Simulation summary

PbSnZnSe3 (P3m1)
functional: rev-vdW-DF2
unit cell volume (6 atoms): 150.2 Å³

MnNbAl (P63/mmc)
functional: HSE06 hybrid DFT
volume of the conventional unit cell (6 atoms): 97.66 Å³

SrIrGe2 (R-3m)
functional: DFT (PBEsol)
volume of the unit cell (hexagonal axes): 247.7 Å³
number of atoms in the cell: 12

Au4ZrS4 (I-42m)
functional: r2SCAN meta-GGA
unit cell volume (18 atoms): 407.9 Å³

KZn2GaSe4 (I-4)
functional: DFT (PBEsol)
unit cell volume (Z = 2): 420.7 Å³
volume per atom: 26.29 Å³

Rb2MgO2 (Ibam)
functional: SevenNet-0 (machine-learned potential)
conventional cell volume: 398.4 Å³
number of atoms in the cell: 20

Ag2InSnSb2 (Cm)
functional: r2SCAN meta-GGA
volume of the conventional unit cell: 286.3 Å³
number of formula units Z: 2

Pb2TeSe (P4/mmm)
functional: DFT (PBEsol)
unit cell volume: 111.1 Å³
number of formula units Z: 1

Cu2MoTe4 (I-42m)
functional: r2SCAN meta-GGA
volume of the unit cell (Z = 2): 405.7 Å³

CsSc3Zr4N8 (P2/m)
functional: r2SCAN+rVV10
unit cell volume (32 atoms): 415.7 Å³

W3Fe5 (P4/mmm)
functional: MACE-MPA-0 (machine-learned potential)
volume of the conventional unit cell (Z = 1): 103.7 Å³

Sc4BiSe3 (Pmmm)
functional: DFT (PBEsol)
unit cell volume: 170.4 Å³
number of atoms in the cell: 8
volume per atom: 21.30 Å³